{"formula": "Fe4Ni5Pd2", "sg": "C2/m", "xc": "r2SCAN with spin–orbit coupling", "spin-only saturation magnetization μ₀M_s [T]": 1.43}
{"formula": "Ni2Ir", "sg": "Cm", "xc": "r2SCAN with spin–orbit coupling", "spin-only saturation magnetization μ₀M_s [T]": 0.73}
{"formula": "(NH4)2NaVF6", "sg": "C2/m", "xc": "r2SCAN with spin–orbit coupling", "spin-only saturation magnetization μ₀M_s [T]": 0.16}
{"formula": "FeCo3", "sg": "P4/mmm", "xc": "r2SCAN with spin–orbit coupling", "spin-only saturation magnetization μ₀M_s [T]": 2.17}
{"formula": "CaMnCoGe2", "sg": "I-4m2", "xc": "r2SCAN with spin–orbit coupling", "spin-only saturation magnetization μ₀M_s [T]": 0.31}
{"formula": "V15Mn", "sg": "Cmmm", "xc": "r2SCAN with spin–orbit coupling", "spin-only saturation magnetization μ₀M_s [T]": 0.05}
{"formula": "MnCoIr6", "sg": "P4/mmm", "xc": "r2SCAN with spin–orbit coupling", "spin-only saturation magnetization μ₀M_s [T]": 0.07}
{"formula": "Co3Ni2Rh", "sg": "Fddd", "xc": "r2SCAN with spin–orbit coupling", "spin-only saturation magnetization μ₀M_s [T]": 1.37}
{"formula": "TiCoPtGa", "sg": "F-43m", "xc": "r2SCAN with spin–orbit coupling", "spin-only saturation magnetization μ₀M_s [T]": 0.42}
{"formula": "CsVP2O7", "sg": "P21/c", "xc": "r2SCAN with spin–orbit coupling", "spin-only saturation magnetization μ₀M_s [T]": 0.15}
{"formula": "NbMnGe", "sg": "P4/nmm", "xc": "r2SCAN with spin–orbit coupling", "spin-only saturation magnetization μ₀M_s [T]": 0.62}
{"formula": "Co2CuGe2", "sg": "Pmma", "xc": "r2SCAN with spin–orbit coupling", "spin-only saturation magnetization μ₀M_s [T]": 0.16}
{"formula": "HfMnRhPt", "sg": "I-4m2", "xc": "r2SCAN with spin–orbit coupling", "spin-only saturation magnetization μ₀M_s [T]": 0.86}
{"formula": "FeNi3", "sg": "Pmmn", "xc": "r2SCAN with spin–orbit coupling", "spin-only saturation magnetization μ₀M_s [T]": 1.37, "measured": "FeNi3 (Cu3Au type, Pm-3m): saturation magnetisation = 1.257 T (ordered, approximate)"}
{"formula": "CoNiPt", "sg": "Imm2", "xc": "r2SCAN with spin–orbit coupling", "spin-only saturation magnetization μ₀M_s [T]": 0.96}
{"formula": "RhPt2Cu", "sg": "R-3m", "xc": "r2SCAN with spin–orbit coupling", "spin-only saturation magnetization μ₀M_s [T]": 0.15}
{"formula": "Zn2CrN3", "sg": "Cmc21", "xc": "r2SCAN with spin–orbit coupling", "spin-only saturation magnetization μ₀M_s [T]": 0.17}
{"formula": "Zr8FeRh3", "sg": "C222", "xc": "r2SCAN with spin–orbit coupling", "spin-only saturation magnetization μ₀M_s [T]": 0.11}
{"formula": "CrNi12Si3", "sg": "P4/mmm", "xc": "r2SCAN with spin–orbit coupling", "spin-only saturation magnetization μ₀M_s [T]": 0.12}
{"formula": "Ti2Mn2RuIrSi2", "sg": "P-4m2", "xc": "r2SCAN with spin–orbit coupling", "spin-only saturation magnetization μ₀M_s [T]": 0.11}
{"formula": "La2Mg2Co15", "sg": "R-3m", "xc": "r2SCAN with spin–orbit coupling", "spin-only saturation magnetization μ₀M_s [T]": 1.07}
{"formula": "Ti5Co4Au", "sg": "P4/mmm", "xc": "r2SCAN with spin–orbit coupling", "spin-only saturation magnetization μ₀M_s [T]": 0.37}
{"formula": "TiCoPt2", "sg": "I4/mmm", "xc": "r2SCAN with spin–orbit coupling", "spin-only saturation magnetization μ₀M_s [T]": 0.38}
{"formula": "Ni12IrGe3", "sg": "P4/mmm", "xc": "r2SCAN with spin–orbit coupling", "spin-only saturation magnetization μ₀M_s [T]": 0.31}